Calculated properties

GGA-PBEsol run on CaRh2P2 (calcium rhodium phosphide) [No. 139] finished: lowest optical phonon frequency at Γ (imaginary shown as negative) = 98.31 cm-1, linear CTE α_avg (300 K) = 11.29 ×10⁻⁶ K⁻¹, average Grüneisen parameter at room temperature = 2.058, isobaric heat capacity Cp at room temperature = 116.80 J/(mol K), 298.15 K entropy = 136.35 J/(mol K)
r²SCAN run on CaLaAuCu [F-43m] finished: lowest optical phonon frequency at Γ (imaginary shown as negative) = 47.87 cm-1, linear CTE α_avg (300 K) = 15.26 ×10⁻⁶ K⁻¹, average Grüneisen parameter at room temperature = 1.599, isobaric heat capacity Cp at room temperature = 101.72 J/(mol K), 298.15 K entropy = 193.24 J/(mol K)
GGA-PBEsol run on InAlBP3 [Pmn21] finished: lowest optical phonon frequency at Γ (imaginary shown as negative) = 58.13 cm-1, linear CTE α_avg (300 K) = 3.589 ×10⁻⁶ K⁻¹, average Grüneisen parameter at room temperature = 0.533, isobaric heat capacity Cp at room temperature = 120.84 J/(mol K), 298.15 K entropy = 133.74 J/(mol K)
r²SCAN run on V-W compound VW [No. 227] finished: lowest optical phonon frequency at Γ (imaginary shown as negative) = 192.1 cm-1, linear CTE α_avg (300 K) = 5.608 ×10⁻⁶ K⁻¹, average Grüneisen parameter at room temperature = 1.622, isobaric heat capacity Cp at room temperature = 47.50 J/(mol K), 298.15 K entropy = 57.82 J/(mol K)
GGA-PBEsol run on La4AsTe3 [No. 65] finished: lowest optical phonon frequency at Γ (imaginary shown as negative) = 54.94 cm-1, linear CTE α_avg (300 K) = 10.87 ×10⁻⁶ K⁻¹, average Grüneisen parameter at room temperature = 1.599, isobaric heat capacity Cp at room temperature = 200.48 J/(mol K), 298.15 K entropy = 343.28 J/(mol K)
r²SCAN run on Ta-W-Cr compound TaWCr2 [No. 225] finished: lowest optical phonon frequency at Γ (imaginary shown as negative) = 174.6 cm-1, linear CTE α_avg (300 K) = 5.451 ×10⁻⁶ K⁻¹, average Grüneisen parameter at room temperature = 1.619, isobaric heat capacity Cp at room temperature = 93.28 J/(mol K), 298.15 K entropy = 111.36 J/(mol K)
GGA-PBEsol run on Ag-Al compound Ag3Al [No. 187] finished: lowest optical phonon frequency at Γ (imaginary shown as negative) = 62.17 cm-1, linear CTE α_avg (300 K) = 17.00 ×10⁻⁶ K⁻¹, CTE perpendicular to c at room temperature = 18.60 ×10⁻⁶ K⁻¹, c-axis coefficient of thermal expansion (CTE) at room temperature = 13.81 ×10⁻⁶ K⁻¹, average Grüneisen parameter at room temperature = 2.366, isobaric heat capacity Cp at room temperature = 99.52 J/(mol K) [measured: Ag3Al (P4332): heat capacity = 100 J/(mol K) (290 to 373 K, mean over 17-100 C); Ag3Al (cubic): linear thermal expansion coefficient = 21.1 10⁻⁶/K (298 K)]
PET-OMAD-S (machine-learned potential) run on ZrAlC2 (zirconium aluminum carbide) [No. 123] finished: lowest optical phonon frequency at Γ (imaginary shown as negative) = 160.9 cm-1, linear CTE α_avg (300 K) = 11.13 ×10⁻⁶ K⁻¹, CTE perpendicular to c at room temperature = 8.242 ×10⁻⁶ K⁻¹, c-axis coefficient of thermal expansion (CTE) at room temperature = 16.91 ×10⁻⁶ K⁻¹, average Grüneisen parameter at room temperature = 2.303, isobaric heat capacity Cp at room temperature = 79.96 J/(mol K)